Formula  Space group  Method  V/N [A^3/atom]
yttrium tantalum nitride (YTaN2)  P63/mmc  r2SCAN+SOC  12
copper chromium fluoride (CuCrF6)  R-3  r2SCAN+U  11